Calculations on N(O) in La4Bi2O9 in P1 (1a site (0.82, 0.83, 0.17), most favorable growth conditions for the defect) with r2SCAN with HSE06 band edges yield an energy of defect formation with the Fermi level at the gap centre of 3.20 eV. Calculations on BiCu2O4 in Fddd with r2SCAN+U yield a cell volume per atom of 11.9 Å3/atom. Calculations on the monoclinic Gd2MoO6(110) surface (terminated by O over O, O, Mo, 2 O, Gd and O, from the bulk band edges) with HSE06 yield a surface IP of 8.61 eV. Calculations on Ag2BiInS4 in Pmn2_1 with r2SCAN+rVV10 yield a cell volume per atom of 24.9 Å3/atom. With HSE12s, we obtain for Zn2Si in Fm-3m ((001)-plane biaxial strain: +2%, cell clamped out of plane) a softest optical mode frequency at q = 0 (negative if unstable) of 126.5 cm^-1. Calculations on SnSi4Ge2C in Cm (-4.5% biaxial strain in the (001) plane, other dimensions held) with GGA-PBEsol (remark: doubtful) yield a softest optical mode frequency at q = 0 (negative if unstable) of 35.90 cm^-1. With r²SCAN, we obtain for Na2BaP2O7 in R32 a distance to the convex hull of 95 meV/atom, an energy of cohesion of 5.17 eV per atom and a D_calc of 2.95 g/cc. Calculations on PbCd2SnSe4 in Pmm2 with r²SCAN (remark: doubtful: the gap is so narrow that the bands may be crossed or inverted) yield a calculated band-gap energy of 0.06 eV. Calculations on SrAu3Sn2 in C2/m with r²SCAN yield a Sr 4d projected DOS at the Fermi level (states/eV per Sr atom) of 0.26, an Au 5d projected DOS at the Fermi level (states/eV per Au atom) of 0.071, a Sn 5s projected DOS at the Fermi level (states/eV per Sn atom) of 0.065 and a Sn 5p projected DOS at the Fermi level (states/eV per Sn atom) of 0.39. Calculations on holes in chalcopyrite ZnSnP2 in I-42d with r2SCAN + spin-orbit coupling yield a thermoelectric power at 900 K and a carrier density of 1e+18 cm⁻³ of 676 uV/K, a thermoelectric power at 900 K and a carrier density of 1e+19 cm⁻³ of 480 uV/K, a thermoelectric power at 900 K and a carrier density of 1e+20 cm⁻³ of 285 uV/K and a thermoelectric power at 900 K and a carrier density of 1e+21 cm⁻³ of 115 uV/K. Calculations on the Y2N(01-13) surface in P-3m1 with r2SCAN+rVV10 yield a specific surface energy of 1.26 J/m². Calculations on Rb2CaThO4 in P2/m with MACE-MPA-0 (machine-learned potential) yield a cell volume per atom of 19.0 Å3/atom. With r2SCAN+rVV10, we obtain for Tl2CeAg2Te4 in C2/m a Bader volume averaged over Tl sites of 29.6 Å^3, a Bader volume averaged over Ag sites of 21.2 Å^3, a Bader volume averaged over Ce sites of 21.2 Å^3 and a Bader volume averaged over Te sites of 37.4 Å^3. Calculations on Hf4AuC2Bi in P-6m2 with r²SCAN yield a Bi 6s orbital occupancy per atom of 1.7, an occupied Bi 6s band centre relative to E_F of -12.04 eV, a Bi 6p orbital occupancy per atom of 3.4 and an occupied Bi 6p band centre relative to E_F of -4.06 eV. With r2SCAN+D3(BJ), we obtain for Hf2ZrSeTe5 in P3m1 a cell volume per atom of 29.8 Å3/atom. With r2SCAN+rVV10, we obtain for C13H8Cu2N2O5 in C2/c a C 2p orbital occupancy per atom of 2.5, a mean energy of the filled carbon 2p states measured from the valence band edge of -5.81 eV, an O 2p orbital occupancy per atom of 4.7 and a mean energy of the filled oxygen 2p states measured from the valence band edge of -4.53 eV. With r²SCAN, we obtain for NdMg2 in Fd-3m a Bader volume averaged over Nd sites of 29.9 Å^3 and a Bader volume averaged over Mg sites of 25.9 Å^3. With r²SCAN, we obtain for Ni20AlB14 in Fm-3m an average Ni Bader charge of 0.07 e, an average Al Bader charge of 2.17 e and an average B Bader charge of -0.25 e. Calculations on Li4CaN2 in I4_1/amd (constrained to the Li4SrN2 lattice) with HSE06 yield a calculated smallest direct gap of 2.134 eV. With r²SCAN, we obtain for Gd2Ti2O7 in Fd-3m a cell volume per atom of 12.0 Å3/atom. With r²SCAN, we obtain for YPd4Au3 in Pmma an interband ε_2 at 3 eV of 13 and an interband ε_2 at 5 eV of 5.9. With r2SCAN+U + spin-orbit coupling, we obtain for Ba2Ni3O8 in C2/m (remark: The undoped crystal's own electrons and holes change the coefficient by 10 μV/K or more up to 10¹⁸ per cm³ at 600 K and up to 10¹⁹ at 900 K, and the second set's often at heavier doping and lower temperature too. Those values hang on the gap, and on giving electrons and holes the same relaxation time. HSE06 gives these bands a gap of 2.23 eV) a Seebeck coefficient S of the undoped material at 600 K of 12 uV/K and a Seebeck coefficient S of the undoped material at 900 K of -36 uV/K. With r²SCAN, we obtain for the ZrTi3Mo2Fe12(10-11) surface in P-62m a specific surface energy of 2.57 J/m². With r²SCAN, we obtain for W3Ir on amorphous HfO2 (remark: a learned potential made the glass) a work function of the separated electrode of 4.417 eV and an ideal work of separation with unrelaxed surfaces of 3.128 J/m².